Nb3VO5 (space group P-1) | HSE06, on the structure from r2SCAN+U, of the electrons alone, at long wavelengths | index of refraction calculated with HSE06 2.838 | HSE06 birefringence 0.091